Calculated properties

Ba2CaS2I2 in I4/mmm by r²SCAN+rVV10 → energy above hull 52 meV/atom, cohesive energy 4.50 eV/atom, density 4.34 g/cm³, formation energy with spin-orbit coupling -2.248 eV/atom
Ca7NbSi4O17F in Pc, Ca vacancy, site 2a at 0 0.12 0 by r²SCAN with HSE06 band edges → unpaired electrons (charge +1) 1, unpaired electrons (charge 0) 0.00, unpaired electrons (charge -1) 1, unpaired electrons (charge -2) 0.00
rhombohedral SrCa2Pd8Pt in R-3m, No. 166 by r²SCAN → unscreened plasma energy of free electrons 3.00 eV, least unscreened plasma energy over polarisations 2.28 eV, lowest plasmon 8.59 eV, plasmonic quality −ε1/ε2 at 633 nm 0.37, sunlight absorbed by an opaque piece 38 %, daylight through a 10 nm film 26 %
Pr2NI in P63/mmc by r²SCAN → product of λ and the phonons' mean square energy in r2SCAN 164 meV², logarithmic mean energy of the phonons that couple 17.9 meV